First-principles data

| Compound | Symmetry | Method | Result | lab value |
|---|---|---|---|---|
| magnesium iron oxide (MgFe3O6) | R3 | r2SCAN+U | density ρ 4.74 g cm⁻³; DOS at the Fermi level 0.36 per eV per atom | - |
| lithium barium manganese nitride (LiBaMn3N3) | P4/nmm | r2SCAN+rVV10 | density ρ 5.72 g cm⁻³; cohesive energy of the solid 4.25 eV/atom | - |
| nickel manganese tungsten oxide (NiMn2WO6) | R3 | r2SCAN+U | density ρ 6.67 g cm⁻³; ΔE vs. competing phases 38 meV per atom | - |
| Li3BiN2 | P-3m1 | r2SCAN | density ρ 6.63 g cm⁻³; ΔE vs. competing phases 414 meV per atom; cohesive energy of the solid 2.78 eV/atom | - |
| cubic CsCaBr3 | - | r2SCAN | density ρ 3.68 g cm⁻³; ΔE vs. competing phases -16 meV per atom; cohesive energy of the solid 3.61 eV/atom | CsCaBr3 (Pm-3m): density = 3.72 g/cm³ (Eu2+-doped) |
| cesium cadmium gold telluride (CsCdAuTe2) | Cmme | r2SCAN+rVV10 | density ρ 6.49 g cm⁻³; ΔE vs. competing phases 5 meV per atom; cohesive energy of the solid 2.87 eV/atom | - |
| SrCuTeF | P4/nmm | r2SCAN+rVV10 | density ρ 6.09 g cm⁻³; ΔE vs. competing phases 3 meV per atom; cohesive energy of the solid 4.50 eV/atom | - |
| Hg3SiS2F6 | P-3m1 | r2SCAN+rVV10 | density ρ 6.59 g cm⁻³; ΔE vs. competing phases 53 meV per atom; cohesive energy of the solid 3.53 eV/atom | Hg3SiS2F6 (α, orthorhombic): density = 6.607 g/cm³ (calculated from X-ray cell) |
| α-quartz-type GaAsO4 | P3121 | r2SCAN | density ρ 4.20 g cm⁻³; ΔE vs. competing phases -60 meV per atom; cohesive energy of the solid 4.50 eV/atom | density = 4.2 g/cm³ (hexagonal) |
| AgPb4Te4I | I4/m | r2SCAN+rVV10 | density ρ 7.90 g cm⁻³; ΔE vs. competing phases 39 meV per atom; cohesive energy of the solid 3.13 eV/atom | - |
| copper fluoride (CuF3) | P6322 | r2SCAN | density ρ 4.79 g cm⁻³; ΔE vs. competing phases 21 meV per atom; cohesive energy of the solid 3.27 eV/atom | - |
| CdI2-type TiCl2 | P-3m1 | r2SCAN+rVV10 | density ρ 3.03 g cm⁻³; cohesive energy of the solid 4.38 eV/atom | density = 3.13 g/cm³ (298 K, printed as relative density) |
| U2BeSi4B3 | Pmm2 | r2SCAN | density ρ 8.00 g cm⁻³; ΔE vs. competing phases 132 meV per atom; cohesive energy of the solid 5.44 eV/atom; DOS at the Fermi level 0.45 per eV per atom | - |
| BaSiO3 | Pnma | r2SCAN+rVV10 | density ρ 4.50 g cm⁻³; ΔE vs. competing phases 14 meV per atom; cohesive energy of the solid 6.39 eV/atom | BaSiO3 (orthorhombic, P212121): density = 4.399 g/cm³ (298 K) |
| tetragonal BiCoO3 | P4mm | r2SCAN+rVV10 | density ρ 8.17 g cm⁻³; ΔE vs. competing phases 52 meV per atom; cohesive energy of the solid 4.53 eV/atom | - |
| Tl2Zn3SeS4 | R3m | r2SCAN+rVV10 | density ρ 6.10 g cm⁻³; ΔE vs. competing phases 48 meV per atom; cohesive energy of the solid 3.15 eV/atom | - |
| Rb2MoI2Cl4 | I4/mmm | r2SCAN+U+rVV10 | density ρ 3.77 g cm⁻³; ΔE vs. competing phases 84 meV per atom | - |
| sodium tantalum selenide (Na3TaSe4) | P21 | r2SCAN+rVV10 | density ρ 4.33 g cm⁻³; cohesive energy of the solid 3.95 eV/atom | - |
| hafnium cobalt rhodium arsenide (Hf3Co2RhAs3) | P3m1 | r2SCAN | density ρ 10.76 g cm⁻³; cohesive energy of the solid 5.62 eV/atom | - |
| titanium iron hydride (TiFeH4) | R-3m | r2SCAN | density ρ 4.47 g cm⁻³; ΔE vs. competing phases 102 meV per atom; cohesive energy of the solid 3.29 eV/atom; DOS at the Fermi level 0.28 per eV per atom | - |
| lithium chromium nitride (Li4CrN3) | C2/m | r2SCAN | density ρ 2.64 g cm⁻³; ΔE vs. competing phases 106 meV per atom; cohesive energy of the solid 3.71 eV/atom | - |
| intermetallic TiTaFe3Al | P63mc | r2SCAN | density ρ 8.68 g cm⁻³; cohesive energy of the solid 5.31 eV/atom; DOS at the Fermi level 0.392 per eV per atom | - |
| MgZnSi2O6 | C2/c | r2SCAN | density ρ 3.93 g cm⁻³; cohesive energy of the solid 5.70 eV/atom | - |
| ZrNi2Se | P63/mmc | PBE | density ρ 7.99 g cm⁻³; cohesive energy of the solid 5.09 eV/atom; DOS at the Fermi level 0.10 per eV per atom | - |